Calculated properties

Task: estimate the DFT-r2SCAN result for trigonal Li$_{2}$GeF$_{6}$ (lithium hexafluorogermanate) [#162] (at the lattice parameters of Li$_{2}$SnF$_{6}$) (remark: doubtful: two programs disagree under PBEsol).
Answer: lowest q = 0 optical phonon frequency ν$_{opt}$ (minus sign if imaginary) 73.49 1/cm